Computed values

Calculations on Gd2ReO5 in P4/n with r²SCAN yield a valence-band hole effective mass within the ab plane of 3.5 m_e and a hole effective mass along the c axis of 1.8 m_e.
With r2SCAN+U+rVV10, we obtain for WF5 in C2/c a hole effective mass mh* at 2° to the [101] axis of 3.7 m_e, a hole effective mass mh* at 17° to the [10−1] axis of 12 m_e and a b-axis hole mass mh,b of 45 m_e.
Calculations on Na3Ca2SbS6 in C2/m with r²SCAN yield a mh* (16° from c*) of 1.2 m_e, a b-axis hole mass mh,b of 2.9 m_e and a mh at 16° to [100] of 4.6 m_e.
With r2SCAN+U, we obtain for LiZnFeF6 in P321 a valence-band hole effective mass within the ab plane of 12 m_e and a hole effective mass along the c axis of 8.7 m_e.
With r²SCAN, we obtain for Sr2GdOsO6 in P2_1/c a mh* (7° from c*) of 1.9 m_e, a b-axis hole mass mh,b of 3.7 m_e and a mh at 7° to [100] of 3.9 m_e.
With r²SCAN, we obtain for GdScGe2O7 in C2 a hole effective mass mh* at 9° to the [10−1] axis of 1.4 m_e, a hole effective mass mh* at 11° to the [101] axis of 5.4 m_e and a b-axis hole mass mh,b of 7.7 m_e.
With r²SCAN, we obtain for BaCuSi2As3 in Pnma a hole effective mass along the c axis of 0.52 m_e, a hole effective mass along the a axis of 1.0 m_e and a b-axis hole mass mh,b of 1.4 m_e.
Calculations on CuCd2F8 in C2/m with r²SCAN yield a hole effective mass along the c axis of 1.4 m_e and an effective hole mass mh along the reciprocal axis a* of 8.9 m_e.
Calculations on TlCaF5 in C2/c with r²SCAN yield an effective hole mass mh along the reciprocal axis a* of 1.5 m_e, a b-axis hole mass mh,b of 7.5 m_e and a hole effective mass along the c axis of 14 m_e.
Calculations on K2UAs2O9 in Pmmn with r²SCAN yield a b-axis hole mass mh,b of 8.3 m_e, a hole effective mass along the c axis of 8.8 m_e and a hole effective mass along the a axis of 24 m_e.
With r2SCAN+rVV10, we obtain for CdZn3Se4 in Amm2 a hole effective mass along the a axis of 0.32 m_e, a hole effective mass along the c axis of 0.79 m_e and a b-axis hole mass mh,b of 2.0 m_e.
Calculations on Ba2As2TeO9 in P-1 with r²SCAN yield a mh* (12° from b*) of 2.8 m_e, a mh at 7° to [100] of 11 m_e and an effective mass of holes along c* of 47 m_e.
Calculations on SbPO4 in P2_1/m with r2SCAN+rVV10 yield a b-axis hole mass mh,b of 0.68 m_e, a mh* (2° from c*) of 0.86 m_e and a mh at 2° to [100] of 2.5 m_e.
With r²SCAN, we obtain for Ba2CaSi2O6 in R-3m a valence-band hole effective mass within the ab plane of 2.4 m_e and a hole effective mass along the c axis of 0.70 m_e.
Calculations on ZnMnP2O7 in P21/c with r2SCAN+U yield a hole effective mass at 7 degrees from the direction perpendicular to the bc plane of 6.2 m_e, a b-axis hole mass mh,b of 8.8 m_e and a hole band mass in a direction inclined at 7° to [001] of 14 m_e.
With r2SCAN+U, we obtain for TlCo(SO4)2 in C2/m a hole effective mass mh* at 16° to the [10−1] axis of 1.9 m_e, a b-axis hole mass mh,b of 4.4 m_e and a hole effective mass mh* at 16° to the [101] axis of 9.4 m_e.